LaNi2PN [Cmcm] by r²SCAN -> unit cell volume (Z = 4) 274.3 Å³
U₃O₈ [P3̄1m] by PBEsol -> unit cell volume 146.6 Å³, number of atoms in the cell 11
Ti2V3Mo3 [Pmm2] by PBE -> unit cell volume 120.8 Å³, number of formula units Z 1
Cd₄Hg₂S₃Te₃ [Cm] by PET-OMAD-S (machine-learned potential) -> unit cell volume 704.0 Å³, number of formula units Z 2, volume per atom 29.33 Å³
Be₂Zn₄TeSe₅ [Cm] by PBEsol -> unit cell volume 514.5 Å³, number of formula units Z 2
C₁₀H₈Br₂Cl₂Sb₂Pt [P1̄] by rVV10 -> unit cell volume (Z = 1) 369.6 Å³, volume per atom 14.78 Å³
InGaAl₂Sb₄ [Cm] by PET-MAD-S 1.6 (machine-learned potential) -> unit cell volume 490.6 Å³, number of atoms in the cell 16
high-pressure clinoenstatite (MgSiO₃) [C2/c] by HSE06 -> unit cell volume (40 atoms) 407.3 Å³
PbGe₇ [P3m1] by PET-OMAD-S (machine-learned potential) -> unit cell volume 199.1 Å³, number of atoms in the cell 8
Zr₃Bi₂Sb [Cmcm] by r²SCAN+rVV10 -> unit cell volume 587.3 Å³, number of atoms in the cell 24
InGaAl₄P₆ [C222] by GFN1-xTB (tight binding) -> unit cell volume 536.3 Å³, number of formula units Z 2, volume per atom 22.34 Å³
Ti₂V₃Mo [R3̄m] by r²SCAN -> unit cell volume (hexagonal axes, Z = 3) 274.3 Å³
ordered Ge₀.₅Si₀.₅O₂ [Cmmm] by r²SCAN -> unit cell volume (12 atoms) 102.3 Å³
WMo3N2 [C2/m] by SevenNet-l3i5 (machine-learned potential) -> unit cell volume (24 atoms) 292.7 Å³
Pb2O3 [R-3] by vdW-DF-C09 (remark: doubtful: it relaxed to a cell whose proportions differ from the given one's by over 8%) -> unit cell volume (hexagonal axes, Z = 6) 498.0 Å³
SrInAs [P3m1] by PBEsol -> unit cell volume 87.32 Å³, number of atoms in the cell 3, volume per atom 29.11 Å³
Zr₆Ga₂P [P6̄2m] by HSE06 -> unit cell volume (9 atoms) 179.1 Å³
V₂RuRhAs₂ [P4̄m2] by r²SCAN -> unit cell volume 95.64 Å³, number of formula units Z 1, volume per atom 15.94 Å³
U₂GeO₂ [P3̄m1] by r²SCAN -> unit cell volume (Z = 1) 92.00 Å³, volume per atom 18.40 Å³
InAlN₂ [P3m1] by OFR2 -> unit cell volume 51.82 Å³, number of formula units Z 1
BaSrCa5Bi2SiO6 [Cmcm] by PBEsol -> unit cell volume (Z = 4) 1323 Å³
BaCu₂SnGe [I4mm] by HSE06 -> unit cell volume (Z = 2) 221.8 Å³
ZnCuSi [P6̄2m] by PBEsol -> unit cell volume (Z = 3) 124.5 Å³
ε1-Cu₃Ge by PBEsol -> unit cell volume 98.02 Å³, number of atoms in the cell 8
AgGa₂PSe₂ [I4̄m2] by PBEsol -> unit cell volume (Z = 2) 274.0 Å³
Ru₂CoPt₄Cu [P4/mmm] by rVV10 -> unit cell volume 117.6 Å³, number of atoms in the cell 8
ordered In₀.₅Ga₀.₅Te [P6₃mc] by PET-OMat-S+D3(BJ) (machine-learned potential) -> unit cell volume 260.1 Å³, number of atoms in the cell 8, volume per atom 32.51 Å³
K₂Po(OH)₆ [R3̄] by r²SCAN -> unit cell volume (hexagonal axes, Z = 3) 511.6 Å³
LaY₂In₃O₉ [P6₃cm] by r²SCAN -> unit cell volume (30 atoms) 436.2 Å³
Sr₂HfTiO₆ [P4/mmm] by PBEsol -> unit cell volume 127.8 Å³, number of formula units Z 1
beta-MnB by SevenNet-0 (machine-learned potential) -> unit cell volume 66.68 Å³, number of formula units Z 4
NbNS [P2₁/c] by r²SCAN+D3(BJ)-ATM -> unit cell volume (Z = 4) 166.3 Å³